orthorhombic Sc8AsPBi6 (#71) by PET-MAD-S 1.6 (machine-learned potential) → conventional cell volume 806.0 Å³, number of atoms in the cell 32
monoclinic Mg2Pt2Si3 (#12) by PET-OMat-S (machine-learned potential) → conventional cell volume (14 atoms) 227.0 Å³
MnP-type PtGe (Pnma) by PBEsol → unit cell volume 129.4 Å³, number of atoms in the cell 8
rhombohedral Si3Ge6C (#160) by GFN1-xTB (tight binding) → cell volume V (hexagonal axes, Z = 3) 638.7 Å³
TaTcIrAl (F-43m) by PBEsol → unit cell volume 235.3 Å³, number of atoms in the cell 16, volume per atom 14.71 Å³
VMo2NbC4 (Cmmm) by PET-MAD-S 1.6 (machine-learned potential) → cell volume V (16 atoms) 164.0 Å³, volume per atom 10.25 Å³
rhombohedral Sr2Pt3Zn (#166) by HSE06 → cell volume V (hexagonal axes) 359.5 Å³, number of formula units Z 3, volume per atom 19.97 Å³
monoclinic AcGaZrO5 (#15) by r2SCAN → cell volume V (32 atoms) 464.0 Å³
hcp Pb (P63/mmc) by optB88-vdW → unit cell volume (2 atoms) 65.43 Å³
monoclinic CoCu3Au4In4 (#10) by PBEsol → unit cell volume (12 atoms) 221.3 Å³
orthorhombic K2O2 (#64) by r2SCAN → volume of the unit cell (Z = 4) 300.5 Å³
SrScSn (P4/nmm) by PET-OMAD-S (machine-learned potential) → unit cell volume 180.1 Å³, number of atoms in the cell 6
tetragonal CuInSiTe4 (#82) by HSE06+D3 → unit cell volume 399.3 Å³, number of atoms in the cell 14
orthorhombic NiCu5Zn6 (#65) by r2SCAN → unit cell volume 295.0 Å³, number of atoms in the cell 24
cubic K3ScF6 by r2SCAN → volume of the unit cell (40 atoms) 718.0 Å³
ilmenite-type MnNiO3 by r2SCAN → volume of the conventional unit cell (hexagonal axes, 30 atoms) 278.9 Å³
triclinic C18H10F6 (#2) by r2SCAN+rVV10 → volume of the unit cell 332.9 Å³, number of atoms in the cell 34, volume per atom 9.790 Å³
rhombohedral ZnSnO3 (#160) by r2SCAN+D3(BJ) → cell volume (hexagonal axes, 15 atoms) 175.7 Å³
rhombohedral Li4BaBi2 (#166) by r2SCAN → cell volume (hexagonal axes) 547.5 Å³, number of atoms in the cell 21, volume per atom 26.07 Å³
orthorhombic KNaTa2O6 (#38) by SevenNet-0 (machine-learned potential) → unit cell volume 257.2 Å³, number of atoms in the cell 20
tetragonal Cu4ZrS4 (#121) by HSE06 → volume of the conventional unit cell 340.3 Å³, number of atoms in the cell 18
tetragonal WRuNi2 (#123) by PET-OMat-S (machine-learned potential) → volume of the conventional unit cell 51.12 Å³, number of formula units Z 1, volume per atom 12.78 Å³
rhombohedral ZrV3C4 (#166) by PET-MAD-S 1.6 (machine-learned potential) → volume of the conventional unit cell (hexagonal axes, 24 atoms) 239.0 Å³
trigonal Tl2SnAs2Se6 (#147) by r2SCAN+rVV10 → unit cell volume (11 atoms) 311.4 Å³
orthorhombic Mg2ZnO3 (#36) by PBEsol → cell volume V 284.6 Å³, number of formula units Z 4
monoclinic Au3CuSn4 (#10) by PET-MAD-S 1.6 (machine-learned potential) → unit cell volume (Z = 1) 175.2 Å³, volume per atom 21.91 Å³
TiWIr6 (P4/mmm) by r2SCAN+rVV10 → unit cell volume (Z = 1) 114.7 Å³
trigonal Cd4Hg2SSe5 (#156) by PET-OMat-S (machine-learned potential) → cell volume V (12 atoms) 354.9 Å³
tetragonal Ga4PAs3 (#121) by PBE → cell volume V 367.6 Å³, number of formula units Z 2
tetragonal Ga4PBiSb2 (#111) by PBEsol+D3(BJ) → cell volume 209.6 Å³, number of atoms in the cell 8
monoclinic PtPdTe4 (#14) by rev-vdW-DF2 → conventional cell volume 294.5 Å³, number of formula units Z 2, volume per atom 24.54 Å³
trigonal Cd2HgSe2Te (#156) by Stillinger-Weber (force field) → volume of the unit cell (Z = 1) 177.8 Å³